Calculated properties

Within r2SCAN, MgPb₄Se₅ [R3m] is found to have an electron effective mass m* of 0.87 m_0. Within r2SCAN, Tb2Mg [I4/mmm] is found to have an Im ε_inter at ħω = 0.5 eV of 53, an Im ε_inter at ħω = 0.75 eV of 45, an Im ε_inter at ħω = 1 eV of 36, an Im ε_inter at ħω = 1.25 eV of 27, an Im ε_inter at ħω = 1.5 eV of 20 and an Im ε_inter at ħω = 2 eV of 20. Cmc21 SrBi2Ta2O9(100) on Fm-3m Ar(100) was studied in r2SCAN+rVV10, where its interface separation energy equals 0.11 J/m^2, its smallest cross-interface atomic separation equals 3.24 Å and its interface dipole potential step ΔV equals 0.33 eV. Within r2SCAN, Zr₂V₁₂P₇ [P-6] is found to have a saturation magnetization of 0.027 T and a spin polarization at the Fermi level of -4 %.